Computed values

- AuIrTe$_2$ in R$\bar{3}$m: r2SCAN+rVV10 number of electrons in occupied 5d states per Au atom 9.7, Au 5d-band center vs. VBM (occupied states) -3.69 eV, number of electrons in occupied 5d states per Ir atom 8.0, Ir 5d-band center vs. VBM (occupied states) -3.04 eV, number of electrons in occupied 5s states per Te atom 1.8, Te 5s-band center vs. VBM (occupied states) -12.26 eV
- ZrTiV$_4$Mo$_6$ in C2/m: HSE computed band gap 0.00 eV
- Cs2CoPd3F12 in P-1: r2SCAN+U E$_{hull}$ 20 meV/atom, mass per unit volume 4.76 g cm⁻³
- cubic manganese hexafluorozirconate in Fm$\bar{3}$m, +0.5% biaxial strain parallel to (001): PBEsol+DMFT computed band gap 5.16 eV